Simulation summary

formula & symmetry & case & method & remark & result & lab value \\
\hline
ThSe & Pm-3m & - & DFT-r2SCAN & - & computed band gap 0.00 eV & ThSe (Fm-3m): band gap = 0 eV (a metal, no gap) \\
SnSi3 & Cm & on the lattice of GeSi3 & HISS & - & computed smallest direct gap 1.083 eV & - \\
ordered In0.125Al0.875N & Cm & - & DFT-r2SCAN & - & band edge's slope at 300 K (conduction edge at a fixed lattice) -0.20 meV/K; band edge's zero point shift (conduction edge at a fixed lattice) -142 meV; band edge's shift at 300 K (conduction edge at a fixed lattice) -169 meV & - \\
NbAuAl (11-20) & P63/mmc & 4.4-Å-thick slab & DFT-PBEsol & - & density of states within about 0.2 eV of the Fermi level 0.660 states/eV per atom & - \\
CuSn2 & I4/mcm & - & DFT-r2SCAN & - & nearest neighbours (Cu–Cu) 2.72 Å; nearest neighbours (Cu–Sn) 2.87 Å & - \\
Lu5B9O21 & P2/c & - & DFT-HSE06 & - & computed band gap 6.67 eV & - \\
YZnIn6 & P4/mmm & - & DFT-r2SCAN & - & colour CIELAB (L*) 92; colour CIELAB (a*) -1; colour CIELAB (b*) 1; colour CIELAB (C*) 1 & - \\
LiN3 & R-3m & O substituting for N (1-fold site), 1 in 24 & DFT (LDA) & - & net spin moment of the cell 1 μB & - \\
Y2Fe5C4 & Fmmm & - & DFT-r2SCAN & - & net magnetic moment 0.24 μB per atom & - \\
Y2ScIn3Se6 & C2/m & - & r2SCAN+rVV10 and r2SCAN & - & hole Frohlich coupling 1.02; hole polaron binding 21 meV; hole polaron mass 0.26 m_e; mean longitudinal polar phonon 20 meV & - \\
MgCu5Al7 & Imm2 & - & DFT-r2SCAN & - & shear modulus 58.4 GPa; Young's modulus 150 GPa; Poisson ratio 0.28; density 4.74 g/cm³; hydrostatic bulk modulus 113 GPa; universal anisotropy index 0.04 & - \\
La2NiSnO6 & R-3 & - & r2SCAN+U & - & electrons per atom (filled shells, Sn 5s) 0.6; band centre from the valence band top (filled shells, Sn 5s) -6.90 eV; electrons per atom (filled shells, Sn 5p) 0.8; band centre from the valence band top (filled shells, Sn 5p) -4.29 eV; electrons per atom (filled shells, O 2p) 5.0; band centre from the valence band top (filled shells, O 2p) -2.52 eV & - \\
C16H12N8Se2 & P-1 & - & rVV10 & - & volume 10.5 Å³ per atom & - \\
Na2CuSbS4 & I-42m & - & DFT-r2SCAN & - & volume 24.3 Å³ per atom & - \\
BaGe(AsO4)2 & C2/m & - & DFT-HSE06 & - & computed band gap 5.09 eV & - \\
K3TeI7 & Cm & - & r2SCAN+rVV10 & - & energy above hull 72 meV/atom; cohesive energy 2.34 eV/atom; density 3.94 g/cm³; formation energy with spin-orbit coupling -0.926 eV/atom & - \\
Ga2Te3 & Cc & at T = 600 K & r2SCAN+rVV10 & - & frequency below which heat is carried in 100 nm grains (50%) 34 cm-1; frequency below which heat is carried in 100 nm grains (90%) 72 cm-1 & - \\
TaPd12Sn3 & P4/mmm & - & DFT-r2SCAN & - & mean interband ε2 from 800 to 2500 nm 43 & - \\
PdZn7 & Fm-3m & - & DFT-r2SCAN & - & shear modulus 38.8 GPa; Young's modulus 104 GPa; Poisson ratio 0.35; density 8.42 g/cm³; hydrostatic bulk modulus 113 GPa; universal anisotropy index 1.5 & - \\
Y2Pt5Si2 & P4/mmm & neutral yttrium monovacancy (12-fold site), supercell of 36 atoms & r2SCAN-L & - & density of states within about 0.4 eV of the Fermi level 0.424 states/eV per atom & - \\
SiO2 & Ibam & - & DFT-r2SCAN & - & density 2.42 g/cm³; energy above competing phases 19 meV/atom; cohesive energy 6.45 eV/atom & SiO2 (amorphous, fused quartz glass): density = 2.2 g/cm³ (293 K); SiO2 (phase not stated): cohesive energy = 1864.9 kJ/mol (standard enthalpy of atomization) \\
WCrRuPt & Pmmm & - & DFT-r2SCAN & - & plasma frequency 4.79 eV; rms Fermi velocity 5.21 ×10⁵ m/s; resistivity times mean free path 12.1 ×10⁻¹⁶ Ω m²; lowest plasma frequency 4.26 eV; highest plasma frequency 5.32 eV; resistivity times mean free path along best axis 9.95 ×10⁻¹⁶ Ω m² & - \\
AuAl & Pnma & - & vdW-DF-C09 & doubtful: it relaxed to a cell whose proportions differ from the given one's by over 8% & lowest optical phonon at the zone centre (negative if imaginary) 48.19 cm⁻¹ & - \\
Ta4Ni4Ir5 & I4/m & - & DFT-r2SCAN & - & quadrupole coupling size (Ni) 7.96 MHz; highest NQR line (Ni) 3.98 MHz & - \\